[HSE06+D3] ZrICl in R3m: net moment m per formula unit = 0.00 μ_B